Crystal; Space group; Functional; Hole mobility from full matrix elements [cm²/(V s)]
zinc-blende BeSe; F-43m; full matrix elements in PBEsol, on HSE06's bands; 350